BaZnCl4 (Pbcn); r2SCAN; total spin moment per formula unit 0.00 μB
Hf3VO8 (C2/m); PBEsol (remark: another spin order may be lower); total spin moment per formula unit 1.00 μB
PdCrO2 (R-3m); vdW-DF2 (remark: in its own antiferromagnetic order); total spin moment per formula unit 0.00 μB
Ba2HfSe4 (I4/mmm); r2SCAN; total spin moment per formula unit 0.00 μB
PtNi3 (Cmmm); PBE; total spin moment per formula unit 2.20 μB
NdHfAl2 (Cmcm); r2SCAN (remark: 4f moments left out; the magnetic order is undecided); total spin moment per formula unit 0.00 μB
Zr2Ti4In3 (C2/m); r2SCAN; total spin moment per formula unit 0.00 μB
PdNi (C2/m); WC; total spin moment per formula unit 1.07 μB
Ta2O5 (Pmmn); r2SCAN; total spin moment per formula unit 0.00 μB
LiBa2Fe2N3 (C2/c); LDA; total spin moment per formula unit 0.00 μB
Ni5Ag3 (Cmmm); PBEsol; total spin moment per formula unit 2.02 μB
SmRh3C (Pm-3m); WC (remark: other calculations of this phase find no net moment); total spin moment per formula unit 5.20 μB
V3W2Os3 (P-4m2); r2SCAN; total spin moment per formula unit 0.00 μB
Pt2ZnGa (P4/mmm); r2SCAN; total spin moment per formula unit 0.00 μB
Sr2MnNpSe5 (Cmc2_1); r2SCAN+rVV10; total spin moment per formula unit 8.00 μB
Mn3Fe5Co8 (R-3m); r2SCAN; total spin moment per formula unit 37.04 μB